DFT results

Formula	Space group	Functional	Lowest q = 0 optical phonon frequency ν_opt (minus sign if imaginary) [1/cm]	Mean phonon thermal conductivity κph at a temperature of 300 K [W/(m K)]	Directionally averaged lattice thermal conductivity at 300 K without isotope scattering [W/(m K)]	lab value
marcasite FeS2	Pnnm	PBEsol	209.0	65.85	71.58	FeS2 (Pa-3): thermal conductivity 38 W/(m K) (273 K)